Calculated properties

LAK predicts that the (100) surface of K2CdSbH [P21/m] (14.1 Å film) has a surface electron affinity of 1.03 eV.
diffusion Monte Carlo on cohesion (with LDA's fixed nodes) predicts that Ca5Al2Si3O14 [C2/c] has an E_coh (DMC) of 6.13 eV/atom.
r²SCAN + spin-orbit coupling gives holes in Sr2Bi2O7 [Imma] (remark: The undoped crystal's own electrons and holes change the coefficient by 10 μV/K or more up to 10¹⁸ per cm³ at 600 K and up to 10¹⁹ at 900 K, and the second set's often at heavier doping and lower temperature too. Those values, of which some even have their sign reversed, hang on the gap, and on giving electrons and holes the same relaxation time. r2SCAN usually makes a gap too narrow. HSE06 gives these bands a gap of 1.71 eV) a S at carrier concentration 1e+18 cm⁻³ and T = 900 K of -312 μV/K, a S at carrier concentration 1e+19 cm⁻³ and T = 900 K of 450 μV/K, a S at carrier concentration 1e+20 cm⁻³ and T = 900 K of 400 μV/K and a S at carrier concentration 1e+21 cm⁻³ and T = 900 K of 206 μV/K.
DFT (r2SCAN) gives NiCu12Au3 [P4/mmm] an optical absorption per unit volume of a small spherical particle in water between 400 and 700 nm of 24 μm²/μm³ and an optical absorption per unit volume of a small spherical particle in water between 700 and 1350 nm of 2.6 μm²/μm³.